Computed values

With DFT-PBEsol, we obtain for a (0001)-oriented IrBa<sub>3</sub>C<sub>3</sub>N<sub>3</sub> surface in P6<sub>3</sub>/m, No. 176 (5.7 Å film) a surface ionization energy of 2.16 eV.
With DFT-r2SCAN, we obtain for Sr2Ru3O8 in C2/m an energy above hull of 39 meV/atom, a cohesive energy of 5.29 eV/atom and a density of 5.60 g/cm³.
Calculations on Pnma lanthanum lutetium oxide (001) grown on Pbam lead zirconate (100) with r2SCAN+rVV10 yield a work of separation of 0.97 J/m², a shortest distance across of 2.12 Å and an interface dipole of -0.93 eV.
Calculations on Ta<sub>2</sub>LaKO<sub>6</sub> in Fm-3m, No. 225 with DFT-PBEsol yield a bulk modulus of 210 GPa.
With DFT-HSE06, we obtain for a Co dopant on a Ni site in Al<sub>4</sub>NiRh<sub>2</sub>Ru in Amm2, No. 38 (1 in 4) a density of states within about 0.4 eV of the Fermi level of 0.163 states/eV per atom.
Calculations on KNbOCl4 in C2 with r2SCAN+rVV10 yield a bulk over shear modulus of 1.37, a longitudinal sound speed of 3.67 km/s, a transverse sound speed of 2.23 km/s, a mean sound speed of 2.47 km/s, a Debye temperature of 256 K and a minimum lattice thermal conductivity of 0.55 W/(m K).
With r2SCAN with HSE06 band edges, we obtain for a N dopant on an O site in AlGeO<sub>3</sub> in P-31m, No. 162 an emission width at 300 K (electron capture at charge 0) of 0.68 eV.
With DFT-HSE06, we obtain for F on O's site next to Sr on Hf's site in monoclinic HfO2 in P21/c a net spin moment (charge -1) of 0 μB.